Computed values

r²SCAN gives MnNiPtIn [#216] an interband contribution to ε2 at 3 eV of 8.3 and an interband contribution to ε2 at 5 eV of 6.6.
r²SCAN predicts that Ti2ReZn [#123] has an interband contribution to ε2 at 3 eV of 26 and an interband contribution to ε2 at 5 eV of 13.
r²SCAN gives BaCo2Si2 [#139] an interband contribution to ε2 at 0.5 eV of 31, an interband contribution to ε2 at 0.75 eV of 26, an interband contribution to ε2 at 1 eV of 22, an interband contribution to ε2 at 1.25 eV of 26, an interband contribution to ε2 at 1.5 eV of 20 and an interband contribution to ε2 at 2 eV of 10.
r²SCAN gives LaRh2Cu3 [#191] an interband contribution to ε2 at 3 eV of 14 and an interband contribution to ε2 at 5 eV of 7.1.
r²SCAN+rVV10 predicts that Y5SbS5 [#12] has an interband contribution to ε2 at 3 eV of 3.1 and an interband contribution to ε2 at 5 eV of 7.1.
r²SCAN predicts that Sc4Rh2Ir [#166] has an interband contribution to ε2 at 3 eV of 10 and an interband contribution to ε2 at 5 eV of 11.
r²SCAN predicts that Ta4NbCr [#123] has an interband contribution to ε2 at 0.5 eV of 85, an interband contribution to ε2 at 0.75 eV of 41, an interband contribution to ε2 at 1 eV of 22, an interband contribution to ε2 at 1.25 eV of 17, an interband contribution to ε2 at 1.5 eV of 15 and an interband contribution to ε2 at 2 eV of 18.